Calculations on AlGa2BN2As2 (No. 6) with GGA-PBEsol yield a unit-cell volume of 116.6 Å³ and a number of formula units Z of 1.

With r2SCAN meta-GGA, we obtain for Hf2CuO5 (No. 2) a unit-cell volume of 183.8 Å³ and a number of formula units Z of 2.